crystal, functional, remark, W_sep [J/m2]
Fm-3m Au(111) on Pnnm RuP2(001), r²SCAN+rVV10, this method failed a lab check: work of separation, 2.29